First-principles data

With r²SCAN, we obtain for orthorhombic Y2Cu3Al5 (space group Ibam, No. 72) an ε″ (interband, 3 eV) of 16 and an ε″ (interband, 5 eV) of 7.4. Calculations on hexagonal scandium trialuminide (space group P63/mmc, No. 194) with r²SCAN yield an ε″ (interband, 3 eV) of 21 and an ε″ (interband, 5 eV) of 12. Calculations on Sc2InAl (space group I4/mmm) with r²SCAN yield an ε″ (interband, 3 eV) of 15 and an ε″ (interband, 5 eV) of 11. Calculations on tetragonal CaPdAl5 (space group P4/mmm, No. 123) with r²SCAN yield an ε″ (interband, 3 eV) of 16 and an ε″ (interband, 5 eV) of 6.7.